Simulation summary

We ran r²SCAN on InRh₂Si in P4/mmm, No. 123 (in the MgRh₂Si lattice) and found that its ab-plane electron-phonon resistivity at 300 K is 16.18 μΩ·cm, its phonon-induced electrical resistivity in the c direction at 300 K is 16.44 μΩ·cm, its EPC constant λ is 0.420 and its mean free path le of conduction electrons at 300 K is 10.02 nm.

We ran r²SCAN on MgZr₂Rh₃ in P4/mmm, No. 123 (remark: doubtful) and found that its ab-plane electron-phonon resistivity at 300 K is 20.99 μΩ·cm, its phonon-induced electrical resistivity in the c direction at 300 K is 50.60 μΩ·cm, its EPC constant λ is 0.488 and its mean free path le of conduction electrons at 300 K is 8.116 nm.

When Ti₄GeC₂P in P6̄m2, No. 187 is calculated with r²SCAN, the ab-plane electron-phonon resistivity at 300 K is 18.21 μΩ·cm, the phonon-induced electrical resistivity in the c direction at 300 K is 36.68 μΩ·cm, the EPC constant λ is 0.232 and the mean free path le of conduction electrons at 300 K is 9.253 nm.

We ran GGA-PBEsol on TaGe₂ in P4/nmm, No. 129 and found that its ab-plane electron-phonon resistivity at 300 K is 19.09 μΩ·cm, its phonon-induced electrical resistivity in the c direction at 300 K is 63.94 μΩ·cm, its EPC constant λ is 0.377 and its mean free path le of conduction electrons at 300 K is 6.869 nm. When TaGe2 (CrSi2 type, P6222) is measured, the resistivity is 35 μΩ cm (298 K). When TaGe2 (P6222) is measured, the resistivity is 70.5 μΩ cm (298 K).

When Sr₂Sc in I4/mmm, No. 139 is calculated with GGA-PBEsol (remark: doubtful), the ab-plane electron-phonon resistivity at 300 K is 121.2 μΩ·cm, the phonon-induced electrical resistivity in the c direction at 300 K is 190.6 μΩ·cm, the EPC constant λ is 0.364 and the mean free path le of conduction electrons at 300 K is 3.272 nm.

When Ti₂P in P6̄2m, No. 189 is calculated with r²SCAN, the ab-plane electron-phonon resistivity at 300 K is 150.4 μΩ·cm, the phonon-induced electrical resistivity in the c direction at 300 K is 232.0 μΩ·cm, the EPC constant λ is 0.794 and the mean free path le of conduction electrons at 300 K is 1.728 nm.

We ran r²SCAN on SrNiGa₃ in I4mm, No. 107 and found that its ab-plane electron-phonon resistivity at 300 K is 17.93 μΩ·cm, its phonon-induced electrical resistivity in the c direction at 300 K is 21.34 μΩ·cm, its EPC constant λ is 0.495 and its mean free path le of conduction electrons at 300 K is 6.706 nm.